Computed values

According to r2SCAN meta-GGA, MgHfTi2C2 (P63/mmc, No. 194) has a conventional cell volume (Z = 2) of 176.8 Å³.
According to DFT (PBEsol), cubic antiperovskite Ba3NBi has a conventional cell volume (5 atoms) of 167.6 Å³.